Ca₃La₃Ni₄ (Amm2) | r2SCAN meta-GGA | unit cell volume: 498.6 Å³ | number of formula units Z: 2 | volume per atom: 24.93 Å³
MgZnB₄C₄ (P2/m) | SevenNet-0 (machine-learned potential) | unit-cell volume: 93.81 Å³ | number of formula units Z: 1